[r2SCAN meta-GGA] Sc5Ni2Si (scandium nickel silicide) (I4/mcm, no. 140): occupation n_3d per Sc atom = 1.9, occupied Sc 3d band center relative to the Fermi level = -1.62 eV, occupation n_3d per Ni atom = 8.9, occupied Ni 3d band center relative to the Fermi level = -2.16 eV, occupation n_3p per Si atom = 3.5, occupied Si 3p band center relative to the Fermi level = -2.44 eV
[r²SCAN+rVV10] CsLaSiS4 (P21/m): occupation n_5p per Cs atom = 6.0, DOS-weighted average of E − E_VBM over occupied Cs 5p states = -7.28 eV, occupation n_5d per La atom = 1.7, occupation n_4f per La atom = 0.2, DOS-weighted average of E − E_VBM over occupied La 4f states = -1.14 eV, occupation n_3p per Si atom = 2.2
[r²SCAN+rVV10] KHo2CuSe4 (Cmcm): occupation n_3p per K atom = 6.0, DOS-weighted average of E − E_VBM over occupied K 3p states = -13.73 eV, occupation n_5d per Ho atom = 1.9, occupation n_3d per Cu atom = 9.7, DOS-weighted average of E − E_VBM over occupied Cu 3d states = -1.95 eV, occupation n_4p per Se atom = 4.8
[r²SCAN+U+rVV10] KFe3Cl8 (potassium iron chloride) (C2/m, no. 12): occupation n_3p per K atom = 6.0, occupied K 3p band center relative to the Fermi level = -12.83 eV, occupation n_3d per Fe atom = 6.1, occupied Fe 3d band center relative to the Fermi level = -5.04 eV, occupation n_3p per Cl atom = 5.6, occupied Cl 3p band center relative to the Fermi level = -3.08 eV